Computed values

Formula, Space group, Case, Method, Remark, Energy of defect formation with the Fermi level at the gap centre [eV]
monoclinic GeAs2O4, P21/c, "Al_Ge defect, at the chemical potential limit most favorable to the defect", r2SCAN with HSE06 band edges, -, 1.60
AgInGeTe4, I-4, "Ag on In's site, in the growth that favours it most", r2SCAN+rVV10 with HSE06 band edges, further charges may be stable, 0.44
orthorhombic Rb2PbO3, Pnma, "F_O defect, Wyckoff position 4c at (0.34, 0.25, 0.39), growth conditions giving the defect its lowest formation energy", r2SCAN with HSE06 band edges, further charges may be stable, 0.52
orthorhombic Cd2ZnSe2S, Cmc21, "H_i defect, at the chemical potential limit most favorable to the defect", r2SCAN+rVV10 with HSE06 band edges, -, 1.60